Calculated properties

Calculations on CuNO3 (R-3c) with DFT (PBEsol) yield a unit cell volume (hexagonal axes) of 293.0 Å³ and a number of atoms in the cell of 30. With r2SCAN meta-GGA, we obtain for intermetallic EuPtIn (Pnma) a volume of the conventional unit cell of 280.3 Å³, a number of atoms in the cell of 12 and a volume per atom of 23.36 Å³.